Calculated properties

SnGe3 (tin germanide) [Cm, #8]
functional: DFT (PBEsol)
unit cell volume: 615.8 Å³
number of atoms in the cell: 24

AgCu3S2 (silver copper sulfide) [R-3m, #166]
functional: DFT (PBEsol)
unit cell volume (hexagonal axes): 276.3 Å³
number of formula units Z: 3

Rh4P4Se3S [R3]
functional: PET-OMat-S (machine-learned potential)
unit cell volume (hexagonal axes): 586.8 Å³
number of formula units Z: 3

B2 RuTi
functional: DFT (PBEsol)
unit cell volume: 28.34 Å³
number of atoms in the cell: 2

intermetallic VRuFe2 [P4/mmm, #123]
functional: DFT-LDA
remark: doubtful
unit cell volume (Z = 1): 45.09 Å³

3C-silver
functional: SCC-DFTB (tight binding)
unit cell volume (4 atoms): 77.07 Å³

TiGeSi4N8 [F-43m, #216]
functional: PET-MAD-S 1.6+D3(BJ) (machine-learned potential)
unit cell volume: 496.1 Å³
number of atoms in the cell: 56
volume per atom: 8.860 Å³

CdHfZn [I4mm]
functional: OFR2
unit cell volume: 108.9 Å³
number of atoms in the cell: 6
volume per atom: 18.16 Å³

MoInO2 [R-3m]
functional: DFT (r2SCAN)
unit cell volume (hexagonal axes): 156.1 Å³
number of formula units Z: 3

BaMg2S3 (barium magnesium sulfide) [Immm, #71]
functional: hybrid DFT (HSE06)
unit cell volume (12 atoms): 275.6 Å³
volume per atom: 22.96 Å³

Sr3Ga2F8 (strontium gallium fluoride) [I4/mmm, #139]
functional: r2SCAN+rVV10
unit cell volume (26 atoms): 421.5 Å³

In2CrBr8 (indium chromium bromide) [C2/m, #12]
functional: r2SCAN+U+rVV10
unit cell volume: 713.7 Å³
number of atoms in the cell: 22
volume per atom: 32.44 Å³

Cd2Zn3S2Se3 [Imm2, #44]
functional: Stillinger-Weber (force field)
unit cell volume (20 atoms): 468.2 Å³
volume per atom: 23.41 Å³

Pb2SnTiO6 (lead tin titanium oxide) [P4/mmm, #123]
functional: DFT-LDA
unit cell volume (Z = 1): 126.3 Å³
volume per atom: 12.63 Å³

GeSiN2 [R3m, #160]
functional: MACE-MPA-0+D3(BJ) (machine-learned potential)
unit cell volume (hexagonal axes): 156.2 Å³
number of atoms in the cell: 12

CsTiBr4 (cesium titanium bromide) [C2/c, #15]
functional: r2SCAN+U+rVV10
unit cell volume: 896.9 Å³
number of formula units Z: 4

Cs4Na4PoTe3 [I4mm]
functional: r2SCAN+rVV10
unit cell volume (Z = 2): 963.6 Å³
volume per atom: 40.15 Å³

Cs2KAg3O6 (cesium potassium silver oxide) [C2/m, #12]
functional: DFT (PBEsol)
unit cell volume (48 atoms): 866.7 Å³

Rh10SiGe5 [Pm, #6]
functional: PET-OMAD-S (machine-learned potential)
unit cell volume: 219.0 Å³
number of formula units Z: 1

antifluorite rubidium sulfide
functional: PBE+D3(BJ)
unit cell volume (12 atoms): 458.5 Å³

GaSn2TaO6 (gallium tin tantalum oxide) [R3, #146]
functional: r2SCAN+rVV10
unit cell volume (hexagonal axes, 30 atoms): 469.8 Å³

WTa6 [Fmmm]
functional: r2SCAN+rVV10
unit cell volume: 494.5 Å³
number of formula units Z: 4

Cu2AgTeS3Cl [Cm, #8]
functional: AM05
unit cell volume: 340.0 Å³
number of atoms in the cell: 16

intermetallic LiNi2Au9 [P-3m1, #164]
functional: MACE-MPA-0 (machine-learned potential)
unit cell volume: 198.4 Å³
number of atoms in the cell: 12
volume per atom: 16.54 Å³

intermetallic Pt4Pd6LiAg [I4/mmm, #139]
functional: DFT (r2SCAN)
unit cell volume: 360.7 Å³
number of formula units Z: 2

PbGeP2 [P3m1, #156]
functional: PBE+D3(BJ)
unit cell volume (Z = 1): 107.6 Å³

aluminum nitride [Fm-3m, #225]
functional: DFT (PBE)
unit cell volume: 67.40 Å³
number of atoms in the cell: 8
volume per atom: 8.424 Å³

Ga2AlN3 (gallium aluminum nitride) [P63mc, #186]
functional: PET-MAD-S 1.6 (machine-learned potential)
unit cell volume (Z = 2): 132.7 Å³
volume per atom: 11.06 Å³

intermetallic MgZrBi [P4/nmm, #129]
functional: SG4
unit cell volume: 142.9 Å³
number of atoms in the cell: 6
volume per atom: 23.82 Å³

Nb3N (niobium nitride) [R-3c, #167]
functional: HISS
unit cell volume (hexagonal axes): 350.2 Å³
number of formula units Z: 6

Na8P2Se [Immm, #71]
functional: DFT (r2SCAN)
unit cell volume (Z = 2): 489.3 Å³
volume per atom: 22.24 Å³

intermetallic Ru2RhNi [P3m1, #156]
functional: PET-OMat-S (machine-learned potential)
unit cell volume (Z = 1): 52.95 Å³
volume per atom: 13.24 Å³